Calculated properties

Compound; Symmetry; Theory; Remark; Result
monoclinic Ag5Ga; #12; r²SCAN; -; average interband ε₂ between 800 and 2500 nm 31
HfSn2ZrS8; C2/m; LAK; doubtful: it includes the strain energy of another functional's geometry; heat of formation -1.12 eV atom⁻¹